DFT results

* Ag in Ru at 550 K: r2SCAN meta-GGA free energy change per solute atom on segregation from the bulk to grain boundaries -0.761 eV, most negative segregation energy -0.950 eV, solute relaxation volume 3.072 Å3